Simulation summary

r²SCAN+rVV10 predicts that K4PH (C2/c) has a field gradient Vzz (P) of 2.52 ×10²¹ V/m², a field gradient's asymmetry (P) of 0.34, a field gradient Vzz (H) of 0.02 ×10²¹ V/m², a field gradient's asymmetry (H) of 0.95, a quadrupole coupling size (H) of 0.0014 MHz and a highest NQR line (H) of 0.0014 MHz. r2SCAN predicts that LaRh2Al9 (I41/amd) has a field gradient Vzz (La) of -3.36 ×10²¹ V/m², a field gradient's asymmetry (La) of 0.00, a quadrupole coupling size (La) of 16.7 MHz, a highest NQR line (La) of 3.58 MHz, a field gradient Vzz (Rh) of 2.92 ×10²¹ V/m² and a field gradient's asymmetry (Rh) of 0.76. r2SCAN predicts that Ti2Pu2O5Se2 (I4/mmm) has a field gradient Vzz (Ti) of 2.32 ×10²¹ V/m², a field gradient's asymmetry (Ti) of 0.00, a quadrupole coupling size (Ti) of 13.9 MHz, a highest NQR line (Ti) of 2.97 MHz, a field gradient Vzz (Se) of 2.82 ×10²¹ V/m² and a field gradient's asymmetry (Se) of 0.00. r2SCAN predicts that Cd2La2SbPO2 (P4mm) has a field gradient Vzz (Cd) of -2.04 ×10²¹ V/m², a field gradient's asymmetry (Cd) of 0.83, a field gradient Vzz (Sb) of 14.8 ×10²¹ V/m², a field gradient's asymmetry (Sb) of 0.00, a quadrupole coupling size (Sb) of 194 MHz and a highest NQR line (Sb) of 58.1 MHz.